First-principles data

Crystal & Space group & Theory & Result \\
\hline
TmAu2 & I4/mmm & PBE+D3 & cell volume 118.3 Å³; number of atoms in the cell 6 \\
cadmium zinc oxide (Cd2Zn3O5) & I-4m2 & MACE-MPA-0 (machine-learned potential) & cell volume 281.6 Å³; number of formula units Z 2; volume per atom 14.08 Å³ \\
hexagonal GST-147 & - & r2SCAN+rVV10 & cell volume (12 atoms) 380.0 Å³; volume per atom 31.67 Å³ \\
Ti2RuNiBi2 intermetallic & I-42d & r2SCAN+SOC & cell volume (24 atoms) 463.0 Å³ \\
PuZnGa intermetallic & Imma & PET-OMat-S (machine-learned potential) & cell volume 231.1 Å³; number of atoms in the cell 12 \\
ZrIrZnIn intermetallic & F-43m & optB88-vdW & cell volume 285.8 Å³; number of formula units Z 4 \\
zirconium molybdenum nitride (ZrMo2N) & P4/nmm & MS-B86bl & cell volume (8 atoms) 111.9 Å³ \\
rock salt hafnium carbide & - & SevenNet-l3i5 (machine-learned potential) & cell volume 100.6 Å³; number of formula units Z 4 \\
indium gallium nitride (InGaN2) & P3m1 & GFN1-xTB (tight binding) & cell volume 59.93 Å³; number of atoms in the cell 4 \\
Mg4ZrSnO8 & P2/m & DFT-r2SCAN & cell volume 157.5 Å³; number of formula units Z 1 \\
LiHgSeI & Pmma & r2SCAN+rVV10 & cell volume 481.1 Å³; number of atoms in the cell 16; volume per atom 30.07 Å³ \\
Sn2GeSi & P3m1 & DFT-PBE & cell volume 115.5 Å³; number of atoms in the cell 4 \\